First-principles data

At the r²SCAN level, Ni20GaSn2B6 in Fm-3m, No. 225 shows a unit cell volume (116 atoms) of 1162 Å³ and a volume per atom of 10.02 Å³. According to PBEsol, Pr2O2Te in I4/mmm has a unit cell volume (Z = 2) of 198.5 Å³.